DFT results

## Ti5V8 (space group R-3m), neutral O interstitial, 52-atom cell
LDA results
DOS within ~0.4 eV of E$_F$: 1.447 states/eV per atom

## CuNiAl$_{12}$ (space group R$\bar{3}$, no. 148), -1.5% uniaxial strain along [11-20], other dimensions held
PBEsol results
DOS within ~0.4 eV of E$_F$: 0.396 states/eV per atom
energy relative to the unstrained structure: 1.959 meV per atom
tension-positive uniaxial stress: -2.735 GPa

## Sr$_8$Sb$_5$Te (space group I$\bar{4}$, no. 82), neutral missing Sr atom (VSr) (site 2 of 2), 28-atom cell
r2SCAN results
DOS within ~0.4 eV of E$_F$: 0.645 states/eV per atom

## Pt9Pd2Sb (space group P4/mmm), Au substituting for Pd, 1 in 8
r2SCAN results
DOS within ~0.4 eV of E$_F$: 1.125 states/eV per atom

## MgLa2Pd2 (space group P4/mbm), neutral He interstitial, 30-atom cell
SG4 results
DOS within ~0.4 eV of E$_F$: 0.681 states/eV per atom

## SnGeTe$_2$ (space group Pm, no. 6)
rVV10 results
DOS within ~0.4 eV of E$_F$: 0.134 states/eV per atom
max. Γ phonon freq. (computed cell): 172.0 cm-1
E$_{mix}$ (ref. GeTe and SnTe, both P3m1): 6.841 meV per atom

## Zr$_5$SnGe$_2$ (space group Fmmm, no. 69), Al-for-Sn substitution (AlSn), 1 in 4
WC results
DOS within ~0.4 eV of E$_F$: 1.005 states/eV per atom

## TaNbMo$_4$P$_6$ (space group P$\bar{6}$m2, no. 187), Sb-for-P substitution (SbP) (next to 3 Mo and 3 Ta), 1 in 18
optB88-vdW results
DOS within ~0.4 eV of E$_F$: 0.464 states/eV per atom

## Ni6ZnAl8 (space group R-3)
rVV10+U results
remark: doubtful
DOS within ~0.4 eV of E$_F$: 0.325 states/eV per atom

## Sc$_4$Au$_2$CuGa (space group R$\bar{3}$m, no. 166), Sn-for-Ga substitution (SnGa), 1 in 4
r2SCAN results
DOS within ~0.4 eV of E$_F$: 0.691 states/eV per atom

## ZrPt$_3$S$_2$Se$_6$ (space group P3m1, no. 156), neutral S antisite on the Se site (SSe) (site 1 of 6), 36-atom cell
rev-vdW-DF2 results
DOS within ~0.4 eV of E$_F$: 0.202 states/eV per atom

## NbSeTe (space group P1, no. 1)
optPBE-vdW results
DOS within ~0.4 eV of E$_F$: 0.601 states/eV per atom

## Ni$_3$N (space group P6$_3$22, no. 182), neutral missing Ni atom (VNi), 24-atom cell
r2SCAN results
DOS within ~0.4 eV of E$_F$: 0.655 states/eV per atom

## CoTe (space group P6$_3$/mmc, no. 194)
HSE06 results
DOS within ~0.4 eV of E$_F$: 0.368 states/eV per atom

## Mn5Ga6 (space group Immm)
r2SCAN+rVV10 results
DOS within ~0.4 eV of E$_F$: 0.475 states/eV per atom
electron spin polarization in an energy window around E$_F$: -25.47 %
highest spin magnetic moment among all atomic sites: 3.441 μ_B

## Hf$_{20}$Pd$_{11}$Pt (space group I4/mmm, no. 139)
r2SCAN results
DOS within ~0.4 eV of E$_F$: 0.712 states/eV per atom

## Ta$_6$CrMo$_5$ (space group Immm, no. 71), -1.5% biaxial strain in the (010) plane
PBEsol results
DOS within ~0.4 eV of E$_F$: 0.755 states/eV per atom
energy relative to the unstrained structure: 9.642 meV per atom
direction-averaged in-plane stress σ$_{ip}$ (positive for tension): -6.692 GPa

## VPtAl (space group P6$_3$/mmc, no. 194), spins ferromagnetic
PBEsol+SOC results
DOS within ~0.4 eV of E$_F$: 1.072 states/eV per atom
magnitude of the largest atomic orbital magnetic moment: 0.009 μ_B

## BaCu2Al3 (space group P6/mmm)
AM05 results
DOS within ~0.4 eV of E$_F$: 0.370 states/eV per atom

## Zr$_2$Co (space group I4/mmm, no. 139)
WC results
DOS within ~0.4 eV of E$_F$: 1.154 states/eV per atom
electron spin polarization in an energy window around E$_F$: -9.87 %
highest spin magnetic moment among all atomic sites: 0.815 μ_B

## Ta$_3$NbMo$_2$ (space group I4/mmm, no. 139), -0.5% biaxial strain in the (001) plane
AM05 results
DOS within ~0.4 eV of E$_F$: 1.001 states/eV per atom

## Ti2CoIn (space group P-1), Fe substituting for Co, 1 in 6
r2SCAN results
remark: doubtful: the average over energy may be far from the value at the Fermi level itself, and can even change the other way
DOS within ~0.4 eV of E$_F$: 0.785 states/eV per atom

## GeSi$_7$ (space group R$\bar{3}$m, no. 166), Sb-for-Si substitution (SbSi) (next to 6 Si), 1 in 28
r2SCAN results
DOS within ~0.4 eV of E$_F$: 0.422 states/eV per atom

## HfMnFe6Al4 (space group C2/m)
optB86b-vdW+SOC results
DOS within ~0.4 eV of E$_F$: 1.210 states/eV per atom
highest spin magnetic moment among all atomic sites: 2.155 μ_B
magnitude of the largest atomic orbital magnetic moment: 0.030 μ_B